Crystal & Space group & Functional & Remark & Result \\
\hline
Zr$_{3}$GeO & #63 & r2SCAN & metallic, and in good metals electrons carry most of the heat & electronic thermal conductivity LσT at room temperature (Wiedemann–Franz) 18 W/(m·K); Pugh's ratio B/G 1.93; speed of longitudinal sound waves 6.13 km/s; v$_{t}$ 3.39 km/s; mean sound velocity v$_{m}$ 3.78 km/s; Debye temperature (Θ$_{D}$) 439 K; minimum phonon thermal conductivity 1.1 W/(m·K) \\
NiAs-type manganese monoantimonide & #194 & r2SCAN & metallic, and in good metals electrons carry most of the heat & Wiedemann–Franz estimate of the electron thermal conductivity in PBEsol at room temperature 33 W/(m·K); Pugh's ratio B/G 1.59; speed of longitudinal sound waves 3.86 km/s; v$_{t}$ 2.26 km/s; mean sound velocity v$_{m}$ 2.50 km/s; Debye temperature (Θ$_{D}$) 268 K; minimum phonon thermal conductivity 0.60 W/(m·K) \\